Calculated properties

r2SCAN+rVV10 run on Hg₃SiSe₂F₆ (P-3m1) finished: hole effective mass mh* in the (001) plane = 2.2 m₀, hole effective mass along [001] = 7.9 m₀
r²SCAN run on Sr₂Au₅Ga₃ (Ibam) finished: average Bader volume per Sr atom = 18.7 Å3, average Bader volume per Au atom = 26.2 Å3, average Bader volume per Ga atom = 16.1 Å3
r²SCAN run on Ti₅Ru₄Ga (P4/mmm) finished: bulk elastic modulus = 202 GPa
HSE run on LiAlSn₃O₈ (P6₃mc) finished: E_f = -1.94 eV per atom
r²SCAN run on Ba₂(O₂)F₂ (C2/m) finished: bulk elastic modulus = 67 GPa
r2SCAN+U run on Ba₃ZnFe₂O₉ (P-3m1) finished: ratio of bulk modulus to shear modulus = 1.90, longitudinal sound velocity = 5.80 km s⁻¹, transverse speed of sound = 3.23 km s⁻¹, average sound velocity = 3.59 km s⁻¹, Debye temperature θD = 460 K, κ_min = 1.3 W/m-K
r²SCAN run on CsNH2SO3 (P21/c), (10-2) surface, ending in half a plane of H over N, half a plane of H and O, from the bulk band edges finished: E_vac − E_CBM = -0.03 eV
r²SCAN run on La₂FeN₃ (Immm) finished: bulk elastic modulus = 156 GPa
r2SCAN+rVV10 run on Ba₂BiSbSe₅ (Cmc2₁), antimony-121 Mössbauer spectra finished: Sb isomer shift relative to InSb = -6.99 mm/s, Sb Mössbauer quadrupole coupling constant e²qQ = 3.49 mm/s, Sb-site Vzz = -7.97 ×10²¹ V/m²
DD-RSH-CAM run on K₂TiO₃ (potassium metatitanate) (Cmcm), chromium atom occupying a titanium lattice site (Cr_{Ti}) finished: (2-/-) CTL above the VBM = 6.53 eV, (2-/-) CTL below the CBM = 0.92 eV
r2SCAN+rVV10 run on CsScTeSe (R3m) finished: electron band mass = 0.67 m₀
r²SCAN run on YCoAl₄ (Cmcm) finished: elastic stiffness constant C11 = 198 GPa, elastic stiffness constant C12 = 42.3 GPa, elastic stiffness constant C13 = 76.5 GPa, elastic stiffness constant C22 = 188 GPa, elastic stiffness constant C23 = 59.9 GPa, elastic stiffness constant C33 = 156 GPa
r2SCAN+rVV10 shifted to the HSE06 gap run on C₃₈H₂₈N₂O₈ (P-1) finished: absorption threshold for vertical transitions at α = 1 μm⁻¹ = 4.27 eV, calculated absorption onset relative to the band gap = 0.78 eV, absorption threshold for vertical transitions at α = 10 μm⁻¹ = 4.33 eV, coefficient of direct absorption for 589 nm light = 0.00 per μm, ideal solar conversion efficiency of a 0.5 micron thick PV cell without phonon-assisted absorption = 0.3 %
r²SCAN run on MgSnSi₂Sb₄ (I-4) (remark: doubtful: it relaxed to a cell whose proportions differ from the given one's by over 8%) finished: mean atomic volume = 30.8 Å³/atom
r²SCAN run on MgZrIrIn (F-43m) finished: bulk elastic modulus = 140 GPa
r²SCAN run on Sc5Al2Sn (I4/mcm) finished: CIELAB lightness L* = 73, colour parameter a* = 4, color parameter b* = 1, chroma C* = 4